First-principles data

- orthorhombic KAuO2 (Pmmm), 300 K: DFT-r2SCAN cubic force at classical thermal amplitudes (% of harmonic) 16, four-phonon scattering as a percentage of all scattering of heat-carrying phonons 16, Wigner coherence term as a percentage of total κ_L 1
- monoclinic MoSe2 (P21/m), -3.6% biaxial (001) strain at constant perpendicular cell length: r²SCAN+D3(BJ) calculated energy band gap 0.00 eV [expt.: unstrained MoSe2 (P63/mmc): band gap 1.1 eV (indirect)]
- rhombohedral Mg2CuZn3 (10-14) (R-3m): DFT-r2SCAN surface energy σ 1.30 J/m2
- tetragonal ordered Sc0.5In0.5N (I41/amd), +1.5% biaxial strain parallel to (001): DFT-r2SCAN out-of-plane strain normal to (001) -1.233 %
- tetragonal Ru2PdPt3 (P4/mmm): DFT-r2SCAN Ru atomic magnetic moment μ(Ru) 0.55 Bohr magnetons, Pd atomic magnetic moment μ(Pd) 0.11 Bohr magnetons
- LaAg2MnCl8 (P-1): DFT-HSE06 largest absolute integrated magnetization in any Mn atomic sphere 3.77 Bohr magnetons
- hexagonal Cr3Fe3GeAs2 (P-62m): DFT-r2SCAN Cr atomic magnetic moment μ(Cr) 3.45 Bohr magnetons, Fe atomic magnetic moment μ(Fe) -2.19 Bohr magnetons, As atomic magnetic moment μ(As) -0.07 Bohr magnetons
- Im-3m Na(110) on Fd-3m MgCu2(110): r²SCAN+rVV10 work of separation 1.26 J/m2, minimum interfacial distance 2.83 Å, ΔΦ (Na relative to MgCu2) -1.27 eV
- trigonal IrCo4Ag3 (11-20) (P3m1), slab thickness = 4.0 Å: BLYP DOS within ~0.2 eV of E_F 1.002 states/eV per atom, largest local magnetic moment (spin contribution) 1.951 Bohr magnetons
- wurtzite AlN, aluminum-site arsenic, optimal growth conditions for forming the defect: r²SCAN with HSE06 band edges formation energy with the Fermi level at midgap 3.54 eV
- monoclinic Na3Ca2TaSe6 (C2/m): r²SCAN+rVV10 shifted to the HSE06 gap calculated absorption edge offset above E_g 0.31 eV, direct optical absorption onset E_onset at 10 μm⁻¹ 2.21 eV, direct absorption coefficient at 589 nm 5.2 per μm, photovoltaic efficiency limit of a 0.5 μm film from direct optical transitions 18.7 %
- triclinic TlCrH2Cl8 (P-1): r²SCAN+U+rVV10 E_above_hull 39 meV per atom, mass density 3.33 g cm⁻³, DFT+SOC formation energy -0.907 eV/atom